Calculated properties

At the r2SCAN level, C1 Lu2 Th3 (space group R-3m, #166) shows a conventional cell volume (hexagonal axes) of 470.5 Å³ and a number of formula units Z of 3. According to PET-OMat-S (machine-learned potential), frohbergite (iron ditelluride) has a unit-cell volume of 127.6 Å³, a number of formula units Z of 2 and a volume per atom of 21.26 Å³.